[r2SCAN+rVV10] Sb3Te2S8 (C2/m): mean net atomic charge of Sb from Bader analysis = 1.25 e, mean net atomic charge of Te from Bader analysis = 1.06 e, mean net atomic charge of S from Bader analysis = -0.73 e
[DFT-r2SCAN] Al4Au2Ba3 (C2/m): real part of the dielectric function at 633 nm = -2.7, imaginary part of the dielectric function at 633 nm = 13
[r2SCAN+U] FeMn3KO8 (Cm): largest sphere-integrated spin magnetisation = 3.92 μ_B
[r2SCAN+rVV10 with HSE06 band edges] monolayer In2Se3-tet stacked on monolayer HfSe3 (remark: this method failed a lab check: barrier for holes): valence band step from the top layer to the bottom layer = -0.183 eV
[r2SCAN+rVV10] Sn3SrCs4Se9 (R3): m_e* = 0.49 m₀
[DFT-r2SCAN] LiNa2K3AsP17 (P1): volumetric mass density = 2.07 g cm⁻³, energy above the convex hull of competing phases = 19 meV atom⁻¹, cohesive energy = 3.16 eV atom⁻¹
[r2SCAN+U shifted to the HSE06 gap] tapiolite-(Mn) (manganese(II) tantalate): long-wavelength refractive index = 2.20, ε_∞ = 4.85, refractive index at 589 nm = 2.29, optical birefringence (λ → ∞) = 0.031, optical anisotropy Δn (589 nm) = 0.014, Abbe number V_d = 18 [measured: MnTa2O6 (manganotantalite, Pbcn): size of the birefringence 0.15 (single crystal, at 589 nm)]
[r2SCAN+D3(BJ)-ATM] Sn2InAu4Sb (Pmm2): average DOS within approximately ±0.4 eV of the Fermi level = 0.400 states/eV per atom
[r2SCAN+rVV10] TaAs2(100)/SrUO4(01-12) interface: minimum interfacial distance = 1.87 Å, interfacial dipole = 0.76 eV
[r2SCAN+rVV10] Bi2Ge2Se5 (P-3m1): compression modulus = 40 GPa
[PET-OMat-S (machine-learned potential)] TaRu2Co (P4/mmm): softest optical mode frequency at q = 0 (negative if unstable) = 118.0 cm⁻¹
[DFT-r2SCAN] Zn4MgS4Se (R3m), +1% biaxial strain in the (0001) plane (remark: without LO-TO splitting): ω_max(Γ) = 387 cm⁻¹
[r2SCAN+rVV10 shifted to the HSE06 gap] Ra2NCl (R-3m): long-wavelength refractive index = 2.20, ε_∞ = 4.83, refractive index at 589 nm = 2.37, optical birefringence (λ → ∞) = 0.046, optical anisotropy Δn (589 nm) = 0.052, optical absorption edge at 1 μm⁻¹ (direct transitions only) = 2.60 eV
[r2SCAN+rVV10 with HSE06 band edges] tetragonal HfO2(101) on top of ZnSnSb2(101): valence band step from the substrate to the film = -4.27 eV, conduction band step from the substrate to the film = 1.67 eV
[r2SCAN+rVV10] NiMnSb(111)/1T'-MoTe2(001) interface: interface separation energy = 1.38 J m-2, minimum interfacial distance = 2.51 Å, work function of the film minus that of the substrate = -0.82 eV
[r2SCAN + SOC] Cu2GaBSe4 (I-4), electrons: highest power factor normalised by the relaxation time at 300 K with a Seebeck coefficient of magnitude no less than 100 microvolts per K = 1.5 ×10¹⁰ W/(m K² s), highest power factor normalised by the relaxation time at 600 K with a Seebeck coefficient of magnitude no less than 100 microvolts per K = 13 ×10¹⁰ W/(m K² s), highest power factor normalised by the relaxation time at 900 K with a Seebeck coefficient of magnitude no less than 100 microvolts per K = 30 ×10¹⁰ W/(m K² s)